Within r2SCAN+U, MnGeF4 in C2/c is found to have an energy above the ground-state hull of 160 meV atom⁻¹ and a crystallographic density Dx of 4.12 g/cc.
Within r2SCAN meta-GGA, ordered Ba0.5Ca0.5Nb2O6 in P4/mmm, tetragonal is found to have an energy above the ground-state hull of 113 meV atom⁻¹, a cohesive energy of the solid of 6.56 eV/atom and a crystallographic density Dx of 4.94 g/cc.
C7H8BBrO3 in P-1 was studied in r2SCAN+rVV10, where its energy above the ground-state hull equals 222 meV atom⁻¹, its cohesive energy of the solid equals 4.91 eV/atom and its crystallographic density Dx equals 1.85 g/cc.
Na2CaRuCl8 in P2/m, monoclinic was studied in r2SCAN+rVV10, where its energy above the ground-state hull equals 64 meV atom⁻¹, its cohesive energy of the solid equals 3.50 eV/atom and its crystallographic density Dx equals 2.62 g/cc.
Within r2SCAN meta-GGA, Li2Pb3NpS6 in C2/m, monoclinic is found to have an energy above the ground-state hull of 15 meV atom⁻¹, a cohesive energy of the solid of 3.98 eV/atom, a crystallographic density Dx of 6.22 g/cc and a formation energy E_f calculated with spin–orbit coupling (SOC) of -1.108 eV/atom.
Within r2SCAN+rVV10, C22H20F12HgN4P2 in P-1 is found to have an energy above the ground-state hull of 183 meV atom⁻¹, a cohesive energy of the solid of 4.85 eV/atom, a crystallographic density Dx of 2.35 g/cc and a formation energy E_f calculated with spin–orbit coupling (SOC) of -0.691 eV/atom.
Mg2PoS in I-42d, tetragonal was studied in r2SCAN+rVV10, where its energy above the ground-state hull equals 67 meV atom⁻¹, its cohesive energy of the solid equals 3.44 eV/atom, its crystallographic density Dx equals 4.21 g/cc and its formation energy E_f calculated with spin–orbit coupling (SOC) equals -1.093 eV/atom.
Within r2SCAN+rVV10, Na3Nd2DySe6 in C2/m, monoclinic (remark: 4f levels left out) is found to have an energy above the ground-state hull of 3 meV atom⁻¹ and a crystallographic density Dx of 5.24 g/cc.